Calculations on AlHf2C MAX phase (element: Al) with r2SCAN, harmonic, at constant volume yield a CV(298 K) from r2SCAN harmonic phonons of 83.6 J/(mol K).

Calculations on TiSc2N3 in C2/m, monoclinic (element: Ti) with r2SCAN, harmonic, at constant volume yield a CV(298 K) from r2SCAN harmonic phonons of 110.4 J/(mol K).

Calculations on Nb3W in Cmme with r2SCAN, harmonic, at constant volume yield a CV(298 K) from r2SCAN harmonic phonons of 94.8 J/(mol K).

Calculations on HfAsTe in Immm with r2SCAN, harmonic, at constant volume yield a CV(298 K) from r2SCAN harmonic phonons of 71.7 J/(mol K).

With r2SCAN, harmonic, at constant volume, we obtain for CoB in Pnma a CV(298 K) from r2SCAN harmonic phonons of 35.4 J/(mol K). In the lab, it shows a heat capacity of 34.6 J/(mol K) (B27, 298 K).

With r2SCAN+rVV10, harmonic, at constant volume, we obtain for Sc4AsTe3 in P63/mmc a CV(298 K) from r2SCAN harmonic phonons of 188.8 J/(mol K).

With r2SCAN, harmonic, at constant volume, we obtain for MoSi2-type Ti2Pd in I4/mmm a CV(298 K) from r2SCAN harmonic phonons of 69.3 J/(mol K).

Calculations on SrC2-II with r2SCAN+rVV10, harmonic, at constant volume yield a CV(298 K) from r2SCAN harmonic phonons of 61.2 J/(mol K).

With r2SCAN, harmonic, at constant volume, we obtain for Ni4NaH8 in C2/m, monoclinic a CV(298 K) from r2SCAN harmonic phonons of 147 J/(mol K).

With r2SCAN, harmonic, at constant volume, we obtain for GaCu3S4 in I-42m, tetragonal a CV(298 K) from r2SCAN harmonic phonons of 180.0 J/(mol K).

Calculations on IrMg3La in Pnma, orthorhombic with r2SCAN+rVV10, harmonic, at constant volume yield a CV(298 K) from r2SCAN harmonic phonons of 117.0 J/(mol K).

Calculations on ZrHfBa2O6 in Fm-3m, cubic with r2SCAN, harmonic, at constant volume yield a CV(298 K) from r2SCAN harmonic phonons of 208 J/(mol K).

With r2SCAN, harmonic, at constant volume, we obtain for double perovskite NbScBa2O6 in Fm-3m, cubic a CV(298 K) from r2SCAN harmonic phonons of 204 J/(mol K).

Calculations on Pb in P63/mmc, hexagonal with r2SCAN, harmonic, at constant volume yield a CV(298 K) from r2SCAN harmonic phonons of 24.8 J/(mol K). Experimentally, Pb (Fm-3m) has a heat capacity of 6.41 cal/(mol K) (298 K).

With r2SCAN, harmonic, at constant volume, we obtain for La2Al7 in P-3m1 a CV(298 K) from r2SCAN harmonic phonons of 206.1 J/(mol K).

Calculations on elpasolite BiNaCs2F6 (element: F) with r2SCAN, harmonic, at constant volume yield a CV(298 K) from r2SCAN harmonic phonons of 233 J/(mol K).

With r2SCAN, harmonic, at constant volume, we obtain for Y4AsTe3 in Cmmm, orthorhombic a CV(298 K) from r2SCAN harmonic phonons of 192.8 J/(mol K).

Calculations on SnSiO3 in P2/c with r2SCAN, harmonic, at constant volume yield a CV(298 K) from r2SCAN harmonic phonons of 87.0 J/(mol K).

With r2SCAN, harmonic, at constant volume, we obtain for Ca3Ga3Al in Imm2 a CV(298 K) from r2SCAN harmonic phonons of 165.9 J/(mol K).

Calculations on WZr2N2 in P4/nmm, tetragonal with r2SCAN, harmonic, at constant volume yield a CV(298 K) from r2SCAN harmonic phonons of 100.5 J/(mol K).

Calculations on La4O4Se3 in Amm2 with r2SCAN+rVV10, harmonic, at constant volume yield a CV(298 K) from r2SCAN harmonic phonons of 245 J/(mol K).

Calculations on Mo3C2 in C2/m, monoclinic with r2SCAN, harmonic, at constant volume yield a CV(298 K) from r2SCAN harmonic phonons of 96.5 J/(mol K).

Calculations on W3Lu2O12 in R-3c, rhombohedral with r2SCAN, harmonic, at constant volume yield a CV(298 K) from r2SCAN harmonic phonons of 320 J/(mol K).

With r2SCAN, harmonic, at constant volume, we obtain for Al3Zr5N in P63/mcm, hexagonal a CV(298 K) from r2SCAN harmonic phonons of 200.7 J/(mol K).

Calculations on Mo2Ta in I4/mmm, tetragonal with r2SCAN, harmonic, at constant volume yield a CV(298 K) from r2SCAN harmonic phonons of 69.6 J/(mol K).

Calculations on AlZn2O2N in Cc, monoclinic with r2SCAN, harmonic, at constant volume yield a CV(298 K) from r2SCAN harmonic phonons of 109.2 J/(mol K).

With r2SCAN, harmonic, at constant volume, we obtain for Ga15CuAs15I in Cm, monoclinic a CV(298 K) from r2SCAN harmonic phonons of 746 J/(mol K).

Calculations on Be5Se4S in R3m, rhombohedral with r2SCAN+rVV10, harmonic, at constant volume yield a CV(298 K) from r2SCAN harmonic phonons of 193 J/(mol K).

Calculations on SnLa3 in Pm-3m, cubic with r2SCAN, harmonic, at constant volume yield a CV(298 K) from r2SCAN harmonic phonons of 98.8 J/(mol K).

Calculations on NiTiY in P4/nmm, tetragonal with r2SCAN, harmonic, at constant volume yield a CV(298 K) from r2SCAN harmonic phonons of 70.5 J/(mol K).

With r2SCAN, harmonic, at constant volume, we obtain for Al2CrTi3 in Cmmm, orthorhombic a CV(298 K) from r2SCAN harmonic phonons of 132.0 J/(mol K).

Calculations on delafossite CuGaO2 in R-3m (element: Cu) with r2SCAN, harmonic, at constant volume yield a CV(298 K) from r2SCAN harmonic phonons of 76.8 J/(mol K).